DFT results

Compound  Symmetry  Case  Method  Remark  Result
γ-LiBO₂  -  n-type carriers  r2SCAN + SOC  -  Seebeck coefficient at 900 K (doping 1e+18 per cm³) -556 μV/K; Seebeck coefficient at 900 K (doping 1e+19 per cm³) -359 μV/K; Seebeck coefficient at 900 K (doping 1e+20 per cm³) -173 μV/K
Bi₂MgSnO₆  R3  n-type carriers  HSE06 + SOC  -  Seebeck coefficient at 900 K (doping 1e+18 per cm³) -709 μV/K; Seebeck coefficient at 900 K (doping 1e+19 per cm³) -511 μV/K; Seebeck coefficient at 900 K (doping 1e+20 per cm³) -314 μV/K; Seebeck coefficient at 900 K (doping 1e+21 per cm³) -131 μV/K
Ba₂ZrSe₂S₂  I4/mmm  n-type carriers  HSE06 + SOC  -  Seebeck coefficient at 900 K (doping 1e+18 per cm³) -528 μV/K; Seebeck coefficient at 900 K (doping 1e+19 per cm³) -345 μV/K; Seebeck coefficient at 900 K (doping 1e+20 per cm³) -150 μV/K
CsNb(PO₄)₂  C2/m  n-type carriers  HSE06 + SOC  -  Seebeck coefficient at 900 K (doping 1e+18 per cm³) -754 μV/K; Seebeck coefficient at 900 K (doping 1e+19 per cm³) -556 μV/K; Seebeck coefficient at 900 K (doping 1e+20 per cm³) -359 μV/K; Seebeck coefficient at 900 K (doping 1e+21 per cm³) -171 μV/K
57R-SiC  R3m  holes  r2SCAN + SOC  -  Seebeck coefficient at 900 K (doping 1e+18 per cm³) 752 μV/K; Seebeck coefficient at 900 K (doping 1e+19 per cm³) 554 μV/K; Seebeck coefficient at 900 K (doping 1e+20 per cm³) 357 μV/K; Seebeck coefficient at 900 K (doping 1e+21 per cm³) 168 μV/K
YSc(BO₃)₂  R3̄  n-type carriers  HSE06 + SOC  -  Seebeck coefficient at 900 K (doping 1e+18 per cm³) -777 μV/K; Seebeck coefficient at 900 K (doping 1e+19 per cm³) -578 μV/K; Seebeck coefficient at 900 K (doping 1e+20 per cm³) -381 μV/K; Seebeck coefficient at 900 K (doping 1e+21 per cm³) -188 μV/K
ErCl₃  C2/m  p-type transport  HSE06  -  Seebeck coefficient at 900 K (doping 1e+18 per cm³) 774 μV/K; Seebeck coefficient at 900 K (doping 1e+19 per cm³) 575 μV/K; Seebeck coefficient at 900 K (doping 1e+20 per cm³) 378 μV/K; Seebeck coefficient at 900 K (doping 1e+21 per cm³) 193 μV/K
CaH₄P₂O₈  P1̄  p-type transport  r2SCAN + SOC  The holes are so heavy that they may hop rather than move in bands, which the calculation assumes  Seebeck coefficient at 900 K (doping 1e+18 per cm³) 852 μV/K; Seebeck coefficient at 900 K (doping 1e+19 per cm³) 654 μV/K; Seebeck coefficient at 900 K (doping 1e+20 per cm³) 455 μV/K; Seebeck coefficient at 900 K (doping 1e+21 per cm³) 257 μV/K